Computed values

| Crystal | Space group | Functional | Result |
|---|---|---|---|
| Hf2Co2Pt2ZnAl | P-4m2 | DFT-r2SCAN | sizes of spin moments (with spin-orbit coupling, Co) 1.65 μB |
| CuAu₂F₆ | C2/c | DFT-r2SCAN | sizes of spin moments (with spin-orbit coupling, Cu) 0.76 μB |